## Ba₃SrCa₅ (P6₃/mcm, no. 193)
r²SCAN results
volume: 51.4 Å³ per atom

## SrCa2CrF8 (Pmmm)
HSE06 results
sizes of the largest moments within atomic spheres (Cr): 3.33 μB

## Ca₄BiSb₃ (Pm3̄m, no. 221)
r²SCAN, for the best-conducting or the mean polarisation results
remark: above a zero of ε1 at 0.94 eV that is too damped to count
energy of the lowest plasmon for the best-conducting or the mean polarisation: 2.14 eV

## Ba₂₃Sr₈CdO₃₂ (P4/mmm, no. 123)
r²SCAN0 results
formation energy: -2.71 eV per atom